Simulation summary

Within DFT-r2SCAN, Be on Ga's site next to Li on Ga's site in β-Ga2O3 (C2/m) is found to have a lowest energy found relative to the nearest pair (charge -3, 4.47 Å apart) of -0.16 eV.

Within DFT-r2SCAN, a vacancy–cadmium defect pair (V_N–Cd_Ga) in wurtzite gallium mononitride (P6_3mc, #186) is found to have a lowest energy found relative to the nearest pair (charge +2, 3.23 Å apart) of 0.75 eV, a lowest energy found relative to the nearest pair (charge +2, 3.73 Å apart) of 1.08 eV, a lowest energy found relative to the nearest pair (charge +2, 3.74 Å apart) of 1.14 eV and a lowest energy found relative to the nearest pair (charge +2, 4.54 Å apart) of 1.05 eV.

Within DFT-r2SCAN, a carbon–aluminum defect pair (C_Ge–Al_Ge) in diamond-cubic germanium is found to have a lowest energy found relative to the nearest pair (charge -1, 4.01 Å apart) of 0.60 eV, a lowest energy found relative to the nearest pair (charge -1, 4.71 Å apart) of 0.68 eV and a lowest energy found relative to the nearest pair (charge -1, 5.68 Å apart) of 0.65 eV.

A gallium–boron defect pair (Ga_As–B_Ga) in ZB gallium monoarsenide was studied in DFT-r2SCAN (remark: B_Ga–Ga_As(-2) can rearrange into a lower defect; B_Ga–Ga_As can rearrange into a lower defect), where its lowest energy found relative to the nearest pair (charge -2, 4.7 Å apart) equals 0.39 eV.

Within DFT-r2SCAN, an antimony–platinum defect pair (Sb_Si–Pt_Si) in diamond cubic elemental silicon is found to have a lowest energy found relative to the nearest pair (charge -1, 3.85 Å apart) of 0.01 eV, a lowest energy found relative to the nearest pair (charge -1, 4.52 Å apart) of 0.22 eV and a lowest energy found relative to the nearest pair (charge -1, 5.45 Å apart) of 0.30 eV.

Within DFT-r2SCAN, a vacancy–zirconium defect pair (V_O–Zr_La) in hexagonal lanthanum(III) oxide (P-3m1, #164) is found to have a lowest energy found relative to the nearest pair (charge +3, 3.68 Å apart) of 0.64 eV, a lowest energy found relative to the nearest pair (charge +3, 4.59 Å apart) of 0.68 eV, a lowest energy found relative to the nearest pair (charge +3, 4.64 Å apart) of 0.85 eV and a lowest energy found relative to the nearest pair (charge +3, 5.39 Å apart) of 0.55 eV.